Calculated properties

Au2Sc in I4/mmm, element: Au; PBEsol, harmonic; PBEsol rms displacement of Au along one axis at 298 K: 0.085 angstrom